monoclinic GeSb7Ti4 (Pm)
functional: MS-PBEl
density of electronic states g(E) within roughly 0.4 eV on either side of the Fermi level: 0.394 states/eV per atom